Simulation summary

formula, functional, separation work [J/m2], shortest interatomic distance across the interface [Å], contact potential across the interface [eV]
cubic PdCu3(100) on antifluorite Ir2P(100), r2SCAN+rVV10, 4.37, 2.52, -0.39